Simulation summary

Calculations on Zr$_3$NbBi in No. 12 with r²SCAN yield a unit cell volume of 457.6 Å³, a number of atoms in the cell of 20 and a volume per atom of 22.88 Å³.
Calculations on cubic nickel monoxide with BEEF-vdW yield a unit cell volume (Z = 4) of 75.60 Å³.
With optB88-vdW, we obtain for SiGeS$_3$Se in No. 1 a unit-cell volume of 153.8 Å³ and a number of atoms in the cell of 6.
With PET-OMat-S+D3(BJ) (machine-learned potential), we obtain for CsRbIn$_2$Br$_6$ in No. 8 a unit-cell volume of 834.4 Å³, a number of formula units Z of 2 and a volume per atom of 41.72 Å³.
With PBE, we obtain for Na$_2$VF$_6$ in No. 164 a conventional cell volume (9 atoms) of 115.5 Å³ and a volume per atom of 12.83 Å³.
Calculations on HfGe$_2$SiO$_8$ in No. 47 with MACE-MPA-0 (machine-learned potential) yield a cell volume (Z = 1) of 121.0 Å³.
With GFN1-xTB (tight binding), we obtain for In$_6$P$_5$Sb in No. 8 a volume of the unit cell of 663.6 Å³ and a number of formula units Z of 2.
With MACE-MPA-0 (machine-learned potential), we obtain for Sn$_2$Ge$_5$Pb in No. 156 a cell volume of 225.9 Å³ and a number of formula units Z of 1.
With r2SCAN+rVV10, we obtain for Pr$_2$BiTe in No. 141 a unit cell volume (Z = 4) of 537.8 Å³.
With PBEsol, we obtain for Ca2MgTe3 in Immm a volume of the conventional unit cell (12 atoms) of 353.8 Å³.
Calculations on SrLa$_4$Ag$_5$ in No. 123 with PBEsol yield a unit cell volume of 268.8 Å³, a number of formula units Z of 1 and a volume per atom of 26.88 Å³.
Calculations on Ta$_3$Au in No. 123 with EAM (force field) (remark: doubtful: it relaxed to a cell whose proportions differ from the given one's by over 8%) yield a volume of the unit cell (4 atoms) of 73.56 Å³ and a volume per atom of 18.39 Å³.
With r2SCAN-L, we obtain for B2 RuAl in Pm-3m a unit cell volume (2 atoms) of 26.78 Å³ and a volume per atom of 13.39 Å³.
Calculations on Mn3Ru3ZnP4 in P-6m2 with r²SCAN yield a volume of the unit cell of 146.5 Å³, a number of atoms in the cell of 11 and a volume per atom of 13.32 Å³.
With r2SCAN+U, we obtain for ScV$_2$O$_6$ in No. 1 a cell volume V (Z = 3) of 320.8 Å³.
With r²SCAN, we obtain for CsAg$_2$ScP$_2$O$_8$ in No. 164 a conventional cell volume of 192.6 Å³, a number of atoms in the cell of 14 and a volume per atom of 13.75 Å³.